{"formula": "Pt₃HfLa₂Ge₄", "sg": "P-4m2, no. 115", "xc": "DFT-r2SCAN", "formation energy [eV per atom]": -1.02}